DFT results

| Compound | Symmetry | Functional | Result |
|---|---|---|---|
| CaAgVO4 | Pnma | r²SCAN | volume of the conventional unit cell 387.5 Å³; number of atoms in the cell 28 |
| Na2CuCdF6 | P21/c | r2SCAN+U | volume of the conventional unit cell (Z = 2) 254.6 Å³ |
| B2 MnPd | Pm-3m, cubic | GGA-PBEsol | volume of the conventional unit cell 28.38 Å³; number of formula units Z 1 |
| Al3CuRu | I4mm, tetragonal | r²SCAN | volume of the conventional unit cell (10 atoms) 135.2 Å³ |
| β′-AgMg | - | EAM (force field) | volume of the conventional unit cell (Z = 1) 39.34 Å³ |
| Ti5Si3B | P63/mcm | r²SCAN | volume of the conventional unit cell (18 atoms) 250.9 Å³ |
| PtBi2O6 | P321, trigonal | r2SCAN+rVV10 | volume of the conventional unit cell 364.2 Å³; number of formula units Z 3; volume per atom 13.49 Å³ |
| VLuO3 perovskite | - | r2SCANh | volume of the conventional unit cell (20 atoms) 217.4 Å³; volume per atom 10.87 Å³ |
| Cu3SmBa2O6 | P4/mmm, tetragonal | GGA-PBEsol | volume of the conventional unit cell 174.7 Å³; number of formula units Z 1; volume per atom 14.56 Å³ |
| PtGe3O8 | P-421m, tetragonal | GGA-PBEsol | volume of the conventional unit cell (Z = 2) 234.7 Å³ |
| C15 Pt2Ca | Fd-3m, cubic | GGA-PBE | volume of the conventional unit cell (24 atoms) 459.8 Å³ |
| ZnHg4SeTe4 | I-4m2, tetragonal | GGA-PBEsol | volume of the conventional unit cell 641.4 Å³; number of atoms in the cell 20 |